Simulation summary

A N dopant on a Se site (N_{Se}) in orthorhombic BaYCuSe₃ (space group No. 63) (Wyckoff 4c, x = 0, y = 0.93, z = 0.25, in the chemical potential limit that most favors the defect) was studied in r2SCAN+rVV10 with HSE06 band edges (remark: further charges may be stable), where its formation energy with the Fermi level at midgap equals 2.38 eV.